Simulation summary

formula  space group  system  theory  result
LaAlTe2  Pm  calculated at 300 K  r2SCAN+rVV10  cubic forces at classical thermal displacements percent of harmonic 19; four phonon percent of heat carrying phonons scattering 8; tunnelling percent of conductivity 1
technetium heptoxide  Pbca  -  r2SCAN+rVV10  field gradient Vzz (Tc) 3.05 ×10²¹ V/m²; field gradient's asymmetry (Tc) 0.84; quadrupole coupling size (Tc) 9.52 MHz; highest NQR line (Tc) 1.49 MHz
CaNiRuGe2  I-4m2  -  r2SCAN+rVV10  density of states within about 0.4 eV of the Fermi level 0.395 states/eV per atom
SrMg14NiO16  Pmmm  -  r2SCAN  mean spins with what they induce (Ni) 1.93 μB